When Rb3PbPu3S8 [R-3m] is calculated with r²SCAN+rVV10, the mean Bader charge (Rb) is 0.82 e, the mean Bader charge (Pb) is 1.02 e, the mean Bader charge (Pu) is 1.93 e and the mean Bader charge (S) is -1.16 e. When Lu4CSe3 [Cmmm, No. 65] (using the Lu4CS3 cell parameters) is calculated with DFT-PBEsol, the density of states within about 0.2 eV of the Fermi level is 0.252 states/eV per atom. We ran DFT-r2SCAN on AuSiAs [C2] and found that its mean phonon frequency (Au) is 106 cm-1, its mean phonon frequency (Si) is 333 cm-1 and its mean phonon frequency (As) is 194 cm-1. When Sc16O15 [R-3m] is calculated with DFT-r2SCAN, the colour CIELAB (L*) is 92, the colour CIELAB (a*) is 1, the colour CIELAB (b*) is 7 and the colour CIELAB (C*) is 7.